Computed values

formula  symmetry  theory  Seebeck coefficient with 10¹⁹ holes per cm³ at 900 K by AMSET [μV/K]  rate at which polar phonons scatter holes in the pure crystal at 900 K [per ps]  share of polar phonons in the pure crystal's scattering of holes at 900 K [%]
cubic BAs  F-43m, cubic  AMSET without the carriers' screening of phonons (r2SCAN's bands fitted to HSE06's, with spin-orbit coupling)  448  1.4  31